- triclinic HgZnSeTe [P1], P1 order with 58% unlike pairs: AM05 (remark: doubtful: it includes the strain energy of another functional's geometry) energy relative to the Cc order 6.996 meV/atom